Simulation summary

| formula | space group | functional | remark | result |
|---|---|---|---|---|
| Sc2Rh4Pt2B | I4/mmm, No. 139 | r2SCAN | - | principal EFG component Vzz at the Sc site 0.13 ×10²¹ V/m²; (Vxx − Vyy)/Vzz at the Sc site 0.00; abs(CQ) for Sc 0.706 MHz; highest ν_NQR(Sc) 0.151 MHz; principal EFG component Vzz at the Rh site -2.91 ×10²¹ V/m² |
| KCuThSeS2 | Cmcm, No. 63 | r²SCAN+rVV10 shifted to the HSE06 gap | - | refractive index in the long-wavelength limit 2.34; electronic dielectric constant 5.48; real refractive index (589 nm) 2.48; birefringence in the long-wavelength limit 0.252; optical birefringence at 589 nm 0.321; Abbe value 12 |
| Ba3Y4O9 | R32, No. 155 | r2SCAN | - | Ba 5p orbital occupancy per atom 5.9; barium 5p band centre (filled states only, valence band top at zero) -10.90 eV; Y 4d orbital occupancy per atom 1.3; yttrium 4d band centre (filled states only, valence band top at zero) -1.79 eV; O 2p orbital occupancy per atom 5.1; oxygen 2p band centre (filled states only, valence band top at zero) -1.18 eV |
| RbHoS2 | R-3m, No. 166 | r²SCAN+rVV10 | 4f levels left out | rate of change of the band gap with pressure -45.6 meV/GPa; calculated derivative of the band gap with respect to ln V 2.29 eV; incompressibility K 50.2 GPa |
| K2LaPuS4 | P2/m | r²SCAN+rVV10 | - | principal EFG component Vzz at the La site 6.36 ×10²¹ V/m²; (Vxx − Vyy)/Vzz at the La site 0.19; abs(CQ) for La 31.7 MHz; highest ν_NQR(La) 6.76 MHz |
| Ru2Ir3 | C2/c, No. 15 | r2SCAN | - | total DOS at the Fermi energy calculated with SOC 0.93 per eV per atom; E_coh with spin-orbit coupling 6.31 eV/atom |
| Ba3In3Al2 | Cmcm, No. 63 | r2SCAN | - | N(EF) 0.41 per eV per atom |
| ScMg2Au4Zn | R-3m, No. 166 | r2SCAN | - | principal EFG component Vzz at the Sc site -0.83 ×10²¹ V/m²; (Vxx − Vyy)/Vzz at the Sc site 0.00; abs(CQ) for Sc 4.44 MHz; highest ν_NQR(Sc) 0.951 MHz; principal EFG component Vzz at the Mg site 0.48 ×10²¹ V/m²; (Vxx − Vyy)/Vzz at the Mg site 0.00 |